Calculated properties

Within r2SCAN, the hafnium tin oxide HfSnO₄ in Cmmm is found to have a lowest q = 0 optical phonon frequency ν_opt (minus sign if imaginary) of 123.0 cm^-1, a mean phonon thermal conductivity κph at a temperature of 300 K of 34.10 W/m·K and an average lattice thermal conductivity of the isotopically pure crystal at room temperature of 34.77 W/m·K.
intermetallic CrFeRh₂ in I4/mmm was studied in r2SCAN, where its formation enthalpy equals -0.18 eV/atom.
As measured, NbAl3 (tI8 (Al3Ti type), I4/mmm) has a band gap of 0 eV (a metal, no gap). D022 NbAl₃ in I4/mmm was studied in HISS, where its calculated band gap equals 0.00 eV.
intermetallic La₃Ni₂Cu₉ in Immm was studied in r2SCAN, where its maximum ρλ over the transport axes equals 32.7 ×10⁻¹⁶ Ω m².